DFT results

We ran r²SCAN+rVV10 on orthorhombic InGaAlSb3 (No. 44) and found that its bulk over shear modulus is 1.83, its longitudinal sound speed is 4.19 km/s, its transverse sound speed is 2.35 km/s, its mean sound speed is 2.62 km/s, its Debye temperature is 249 K and its minimum lattice thermal conductivity is 0.51 W/(m K). When orthorhombic CsIOF4 (No. 62) is calculated with r2SCAN, the vibrational free energy (50 K) is 43 meV/atom, the vibrational free energy (100 K) is 37 meV/atom, the vibrational free energy (200 K) is 15 meV/atom, the vibrational free energy (298 K) is -16 meV/atom, the vibrational free energy (600 K) is -152 meV/atom and the vibrational free energy (1000 K) is -390 meV/atom. When Fm-3m Rb2TeCl6(111) on Fm-3m Cs2PtCl6(111) is calculated with r²SCAN+rVV10, the work of separation is 0.340 J/m², the shortest distance across is 3.50 Å and the interface dipole is 0.228 eV. We ran r2SCAN on hexagonal SrIr2Ga9 (No. 191) and found that its unscreened plasma energy of free electrons is 3.19 eV, its least unscreened plasma energy over polarisations is 3.00 eV, its lowest plasmon is 14.58 eV, its sunlight absorbed by an opaque piece is 45 %, its daylight through a 10 nm film is 13 % and its width of hyperbolic range is 0.00 eV.